With r²SCAN, we obtain for Cu1 O8 W2 Y1 (No. 13) a bulk modulus K of 102 GPa.

With r²SCAN, we obtain for Mo1 N3 Y1 (No. 15) a bulk modulus K of 60 GPa.

Calculations on Nb1 Pt3 (No. 11) with r²SCAN yield a bulk modulus K of 272 GPa.

Calculations on La4 Ni3 Pt1 (No. 25) with GGA-PBEsol yield a bulk modulus K of 70 GPa.

Calculations on 2H delafossite AgAlO2 with r²SCAN yield a bulk modulus K of 175 GPa.

With r2SCAN+rVV10, we obtain for C14H9LaN2O10 (P-1) a bulk modulus K of 31 GPa.

With r²SCAN, we obtain for O5 V2 (No. 12) a bulk modulus K of 64 GPa. Experimentally, O5 V2 (Pmmn) has a bulk modulus of 50 GPa.

Calculations on TiV2Ir (P42/mmc) with r²SCAN yield a bulk modulus K of 222 GPa.

With r²SCAN, we obtain for As1 Ni12 Sn3 (No. 123) a bulk modulus K of 191 GPa.

Calculations on B1 Co4 Tm1 (No. 191) with r²SCAN yield a bulk modulus K of 174 GPa.

Calculations on H1 N1 Si1 (No. 160) with r2SCAN+rVV10 yield a bulk modulus K of 66 GPa.

With r²SCAN, we obtain for Ga2 La1 Rh2 Y1 (No. 164) a bulk modulus K of 98 GPa.

Calculations on La2GaTe (P4/mmm) with GGA-PBEsol yield a bulk modulus K of 57 GPa.

With r²SCAN, we obtain for MgFe4Al2Si (P4/mmm) a bulk modulus K of 128 GPa.

Calculations on TaNbWMo (F-43m) with r²SCAN yield a bulk modulus K of 242 GPa.

With r²SCAN, we obtain for Ni2 Sn1 Zr2 (No. 136) a bulk modulus K of 145 GPa.

Calculations on C6 Hf1 Ta5 (No. 12) with r²SCAN yield a bulk modulus K of 324 GPa.

Calculations on YSc4AlN6 (P-3m1) with GGA-PBEsol yield a bulk modulus K of 208 GPa.

With MACE-MPA-0 (machine-learned potential), we obtain for O2 Ti1 (No. 227) a bulk modulus K of 80 GPa. When O2 Ti1 (rutile, P42/mnm) is measured, the bulk modulus is 211.5 GPa (adiabatic).

With r²SCAN, we obtain for Ba2 Ca1 Cu2 O8 Tl2 (No. 139) a bulk modulus K of 90 GPa. Measurements on Ba2 Ca1 Cu2 O8 Tl2 (I4/mmm) find a bulk modulus of 120 GPa (adiabatic).

With SevenNet-0 (machine-learned potential), we obtain for As1 La2 Ni1 (No. 62) a bulk modulus K of 58 GPa.

Calculations on Pd1 Rb2 Se16 (No. 117) with r2SCAN+rVV10 yield a bulk modulus K of 20 GPa.

With r²SCAN, we obtain for Ga2 O4 Zn1 (No. 74) a bulk modulus K of 205 GPa. Experimentally, Ga2 O4 Zn1 (spinel, Fd-3m) has a bulk modulus of 233 GPa.

With r²SCAN, we obtain for SrPt2In5 (Immm) a bulk modulus K of 73 GPa.